DFT results

Calculations on AcZn3N3 (space group P6_3/m) with r2SCAN yield an electron effective mass of 0.24 electron masses.